Calculated properties

We ran PET-OMat-S (machine-learned potential) on cubic UAl2 (uranium dialuminide) (Fd-3m) (remark: without LO-TO splitting) and found that its ω_max(Γ) is 424 1/cm.